First-principles data

At the PBEsol level, V9Zr (P-6m2) shows a cell volume (10 atoms) of 141.3 Å³ and a volume per atom of 14.13 Å³.
According to r2SCAN, YRh₄In₃ intermetallic (P4/mmm) has a unit-cell volume of 137.4 Å³ and a number of formula units Z of 1.